Calculated properties

crystal & space group & functional & unit cell volume [Å³] & number of formula units Z \\
\hline
Sr$_{2}$Mg$_{2}$Zn$_{2}$Si$_{3}$Ge & No. 5 & PET-MAD-S 1.6 (machine-learned potential) & 417.2 & 2 \\